First-principles data

Formula & Symmetry & Functional & Result \\
\hline
PtVTi2N & Cmmm, orthorhombic & PBEsol+DMFT & γ 11.110 mJ/(mol K²) \\
Pt2VSe3Te3 & P31m, trigonal & PBEsol+DMFT & γ 55.413 mJ/(mol K²) \\
Ir4Ti4Zr5 & I4/m, tetragonal & r2SCAN meta-GGA & energy above the convex hull 69 meV per atom; atomization energy per atom 6.53 eV per atom; N(EF) 0.71 per eV per atom; band value of the electronic specific heat coefficient 21.8 mJ/(mol K²); density 9.63 g/cm³; formation energy with SOC -0.709 eV per atom \\
Zn4PdNi3 & R-3m, rhombohedral & r2SCAN meta-GGA & energy above the convex hull 38 meV per atom; atomization energy per atom 3.29 eV per atom; N(EF) 0.50 per eV per atom; band value of the electronic specific heat coefficient 9.44 mJ/(mol K²); density 9.24 g/cm³ \\